Computed values

We ran r2SCAN meta-GGA on monoclinic TiSi2O6 (space group C2/c, no. 15) (at 600 K) and found that its κL,a is 4.5 W m-1 K-1, its lattice thermal conductivity along the b axis is 4.5 W m-1 K-1 and its κph ∥ c is 6.7 W m-1 K-1.
We ran DFT (PBEsol) on CdAl4P4Te (space group R3m) and found that its lowest ω_opt(Γ) (< 0 if imaginary) is 27.93 cm^-1.